DFT results

| crystal | space group | theory | result |
|---|---|---|---|
| intermetallic Fe3Ir | Fm-3m | r2SCAN | unit cell volume (16 atoms) 203.5 Å³ |
| Sr2MgTeO6 | C2/m | r2SCAN | unit cell volume 248.9 Å³; number of formula units Z 2 |
| intermetallic ZrPd5Ag2 | I4/mmm | EAM (force field) | unit cell volume 263.4 Å³; number of atoms in the cell 16; volume per atom 16.46 Å³ |
| kesterite-type Cu2ZnGeSe4 | - | r2SCAN | unit cell volume 348.3 Å³; number of atoms in the cell 16 |
| intermetallic ZrTiRh2Bi2 | Pm | r2SCAN | unit cell volume (24 atoms) 505.4 Å³ |
| cadmium cobalt tin oxide CdCoSnO4 | Imma | r²SCAN+U | unit cell volume (28 atoms) 358.4 Å³ |
| monoclinic CrCl3 | - | vdW-DF3-opt2 | unit cell volume (16 atoms) 349.9 Å³; volume per atom 21.87 Å³ |
| indium gallium aluminum antimonide In2GaAlSb4 | P3m1 | r2SCAN | unit cell volume 257.3 Å³; number of formula units Z 1 |
| CsCl-type ZrCo | - | rVV10 | unit cell volume (2 atoms) 33.12 Å³ |
| intermetallic BaIr | R-3m | SevenNet-0 (machine-learned potential) | unit cell volume (hexagonal axes) 440.0 Å³; number of atoms in the cell 12; volume per atom 36.67 Å³ |
| SbB3N4 | P-4m2 | mBEEF | unit cell volume 65.26 Å³; number of atoms in the cell 8; volume per atom 8.158 Å³ |
| intermetallic Ca2RhPt3 | R-3m | MACE-MPA-0 (machine-learned potential) | unit cell volume (hexagonal axes) 336.8 Å³; number of atoms in the cell 18 |
| lanthanum scandium nitride LaSc2N3 | P3 | r2SCAN | unit cell volume 1010 Å³; number of atoms in the cell 72 |
| indium gallium nitride InGaN2 | Cm | PBEsol | unit cell volume 318.4 Å³; number of formula units Z 6 |
| lanthanum scandium oxide La4Sc3O10 | I4/mmm | PBE | unit cell volume (34 atoms) 482.8 Å³; volume per atom 14.20 Å³ |
| potassium samarium antimonide K3SmSb2 | Ibam | HSEsol | unit cell volume 1003 Å³; number of atoms in the cell 24 |